crystal; space group; case; theory; result; experiment
ThSiTe; I4/mmm; -; r2SCAN+rVV10; "volumetric mass density 8.08 g/cm³; decomposition energy (negative if stable) 30 meV/atom; atomisation energy per atom 5.58 eV atom⁻¹; N(E_F) 0.20 per eV per atom"; ThSiTe (tetragonal): density = 8.07 g/cm³ (powder, calculated from X-ray cell)
Bi2Se3; C2/m; -; r2SCAN+rVV10; "volumetric mass density 7.15 g/cm³; decomposition energy (negative if stable) 38 meV/atom; atomisation energy per atom 3.04 eV atom⁻¹"; Bi2Se3 (R-3m): density = 7.7 g/cm³ (293 K), cohesive energy = 2.62 eV per atom (heats of formation)
Nb4NiGe; P4/mcc; -; DFT (r2SCAN); "volumetric mass density 8.52 g/cm³; decomposition energy (negative if stable) 38 meV/atom; atomisation energy per atom 6.01 eV atom⁻¹; N(E_F) 0.89 per eV per atom"; -
ThTc2Ru2B4; P2/c; no spin; DFT (r2SCAN); "volumetric mass density 9.73 g/cm³; atomisation energy per atom 6.71 eV atom⁻¹; N(E_F) 0.531 per eV per atom"; -
AuTa5AsN3; P3m1; no spin; DFT (r2SCAN); "volumetric mass density 15.17 g/cm³; atomisation energy per atom 6.73 eV atom⁻¹; N(E_F) 0.24 per eV per atom"; -
Ca₈Mg₈Ti₃Si₅O₃₂; Pm; -; r2SCANh; "volumetric mass density 3.12 g/cm³; decomposition energy (negative if stable) 35 meV/atom"; -
NaBaFeH₇ (sodium barium iron hydride); C222₁; -; DFT (r2SCAN); "volumetric mass density 3.26 g/cm³; decomposition energy (negative if stable) -2 meV/atom; atomisation energy per atom 2.74 eV atom⁻¹"; -
ZrSiSe; P4/nmm; -; DFT-PBE; "volumetric mass density 5.81 g/cm³; decomposition energy (negative if stable) -81 meV/atom; atomisation energy per atom 5.55 eV atom⁻¹; N(E_F) 0.09 per eV per atom"; density = 5.98 g/cm³ (tetragonal, X-ray density)
BaMnS₄ (barium manganese sulfide); I4̄2d; -; DFT (r2SCAN); "volumetric mass density 3.27 g/cm³; decomposition energy (negative if stable) 178 meV/atom; atomisation energy per atom 3.91 eV atom⁻¹"; -
CsIr2P2; I4/mmm; -; DFT-PBE; "volumetric mass density 8.40 g/cm³; decomposition energy (negative if stable) -203 meV/atom; atomisation energy per atom 5.13 eV atom⁻¹; N(E_F) 0.24 per eV per atom"; -
IrSn4; I41/acd; -; DFT-PBE; "volumetric mass density 9.27 g/cm³; decomposition energy (negative if stable) 7 meV/atom; atomisation energy per atom 4.18 eV atom⁻¹; N(E_F) 0.37 per eV per atom"; -
layered antiperovskite Li7O2Br3; I4/mmm; -; DFT-PBE; "volumetric mass density 2.92 g/cm³; decomposition energy (negative if stable) 107 meV/atom; atomisation energy per atom 3.40 eV atom⁻¹"; -